Computed values

With PBEsol+DMFT, we obtain for the (100) facet of zircon-type praseodymium chromate(V) (PrCrO4) (d_slab = 3.6 Å) a Sommerfeld constant of 33.222 mJ/(mol K²). With r²SCAN, we obtain for Y2Pt4Ge3Si (P-4m2) a formation energy relative to the convex hull of 20 meV atom⁻¹, a cohesive energy of the solid of 5.71 eV per atom, a DOS at the Fermi level of 0.46 per eV per atom, a bare Sommerfeld coefficient of 10.8 mJ/(mol K²), a crystal density of 11.04 g/cm³ and a heat of formation with spin-orbit effects included of -0.969 eV per atom. With r²SCAN, we obtain for doubly substituted CuSn (Cu → Ag at 3 of 10 Cu sites, Sn → In at 5 of 10 Sn sites) a volume change relative to the constituent elements of -1.62 %, a formation energy of -0.0112 eV/atom and an energy with respect to the most stable combination of other phases of 0.037 eV/atom. With r²SCAN, we obtain for rhombohedral Ag6 Ba2 Ga1 Zn1 (R-3m) a formation energy relative to the convex hull of 62 meV atom⁻¹, a cohesive energy of the solid of 2.75 eV per atom, a DOS at the Fermi level of 0.48 per eV per atom, a bare Sommerfeld coefficient of 11.4 mJ/(mol K²) and a crystal density of 7.06 g/cm³.